DFT results

RbGdTeSe (space group R3m) by r²SCAN+rVV10 => in-plane (ab) electron effective mass 0.59 m0, m_e*[001] 0.87 m0
TlCrO4Br (space group No. 12) by r²SCAN => m_e* at 2° from the ab-plane normal 1.1 m0, electron effective mass along b 2.2 m0, effective mass m_n* for electrons 2° away from the a axis 2.6 m0
barium sulphate (BaSO4) (space group No. 141) by r²SCAN => in-plane (ab) electron effective mass 1.1 m0, m_e*[001] 0.62 m0
RbMg2TlBi2 (space group No. 99) by r²SCAN+rVV10 => in-plane (ab) electron effective mass 1.1 m0, m_e*[001] 0.15 m0
Y6ReO12 (space group R-3) by r²SCAN => in-plane (ab) electron effective mass 6.5 m0, m_e*[001] 4.4 m0
Sr2CrPaS6 (space group P21/c) by r²SCAN => electron effective mass along b 3.5 m0, electron effective mass m* along a direction tilted 7° from the reciprocal axis a* 27 m0, m_e* (7° from [001]) 42 m0
K3Ag3ZnF8 (space group No. 166) by r²SCAN => in-plane (ab) electron effective mass 0.56 m0, m_e*[001] 0.70 m0
C3H8NaO6P (space group P21/c) by r²SCAN+rVV10 => effective mass m_n* for electrons 3° away from the a axis 2.8 m0, electron effective mass along b 7.6 m0
Ag2CoTi2S6 (space group C2/m) by r²SCAN => electron effective mass m* along a direction tilted 7° from the reciprocal axis a* 0.82 m0, electron effective mass along b 2.6 m0, m_e* (7° from [001]) 2.9 m0
Rb4NaCuO2Se (space group P4/mmm) by r²SCAN+rVV10 => in-plane (ab) electron effective mass 0.63 m0, m_e*[001] 0.41 m0
C12H14ClN3 (space group No. 2) by r²SCAN+rVV10 => effective electron mass at 12° to the [1−10] direction 0.97 m0, effective electron mass at 5° to the [110] direction 4.0 m0, m_e* at 4° from the ab-plane normal 26 m0
BiHgF5 (space group No. 15) by r²SCAN => m_e* at 8° from the ab-plane normal 1.0 m0, electron effective mass along b 2.2 m0, effective mass m_n* for electrons 8° away from the a axis 2.2 m0
Sr2NiBr6 (space group No. 14) by r²SCAN+U+rVV10 => electron effective mass along b 12 m0, electron m* (∥ a) 50 m0
Ca4AsTe2Cl (space group P2/m) by r²SCAN+rVV10 => electron effective mass along b 0.31 m0, electron effective mass along [101] 0.32 m0, electron effective mass along [10−1] 1.1 m0
Cs2Rb2OCl2 (space group No. 139) by r²SCAN+rVV10 => in-plane (ab) electron effective mass 0.44 m0, m_e*[001] 0.54 m0
Pa2PuO7 (space group No. 166) by r²SCAN => in-plane (ab) electron effective mass 4.7 m0
BaAg2GeSe2S2 (space group No. 42) by r²SCAN+rVV10 => electron effective mass along b 0.17 m0, electron m* (∥ a) 0.18 m0, m_e*[001] 0.29 m0
C4H12AlLi (space group No. 14) by r²SCAN+rVV10 => effective electron mass at 14° to the [101] direction 0.56 m0, electron effective mass along b 0.57 m0, effective electron mass at 18° to the [10−1] direction 0.59 m0
K3OCl (space group No. 62) by r²SCAN+rVV10 => electron m* (∥ a) 0.43 m0, electron effective mass along b 0.45 m0, m_e*[001] 0.45 m0
BaCaMgBi2 (space group No. 36) by r²SCAN+rVV10 => electron m* (∥ a) 0.14 m0, m_e*[001] 0.68 m0, electron effective mass along b 0.86 m0
Ba(OH)I·4H2O (space group No. 2) by r²SCAN+rVV10 => effective mass m_n* for electrons 18° away from the a axis 0.38 m0, m_e* at 17° from the ab-plane normal 0.41 m0, effective mass of electrons (3° from the normal to the a–c plane) 0.59 m0
Ag3ZrBr7 (space group No. 8) by r²SCAN+rVV10 => electron effective mass m* along a direction tilted 6° from the reciprocal axis a* 0.91 m0, electron effective mass along b 1.4 m0, m_e* (6° from [001]) 2.2 m0
Li2Sc2HfS6 (space group C2/m) by r²SCAN => effective mass m_n* for electrons 3° away from the a axis 0.51 m0, electron effective mass along b 0.54 m0, m_e* at 3° from the ab-plane normal 0.90 m0
LiTlCl4 (space group No. 12) by r²SCAN+rVV10 => electron effective mass along b 0.48 m0, m_e* (12° from [001]) 0.49 m0, electron effective mass m* along a direction tilted 12° from the reciprocal axis a* 0.80 m0
CsBaB3O6 (space group No. 150) by r²SCAN => in-plane (ab) electron effective mass 0.63 m0, m_e*[001] 0.49 m0
C8H13N3O5 (space group No. 4) by r²SCAN+rVV10 => effective electron mass at 11° to the [101] direction 7.3 m0, electron effective mass along b 17 m0, effective electron mass at 13° to the [10−1] direction 17 m0
Li2GeF6 (space group P321) by r²SCAN => in-plane (ab) electron effective mass 0.81 m0, m_e*[001] 0.90 m0
BaZn(TeO3)Cl2 (space group No. 62) by r²SCAN => m_e*[001] 2.6 m0, electron effective mass along b 3.4 m0, electron m* (∥ a) 5.1 m0
GaGe4V20S40 (space group No. 82) by r²SCAN => in-plane (ab) electron effective mass 2.1 m0, m_e*[001] 2.2 m0
BiInSn2S5 (space group No. 36) by r²SCAN+rVV10 => electron m* (∥ a) 0.24 m0, m_e*[001] 0.60 m0, electron effective mass along b 0.88 m0
ThAgPO (space group No. 129) by r²SCAN => in-plane (ab) electron effective mass 0.15 m0, m_e*[001] 0.89 m0
SCOC (Sr2CuO2Cl2) (space group No. 139) by r²SCAN => in-plane (ab) electron effective mass 0.74 m0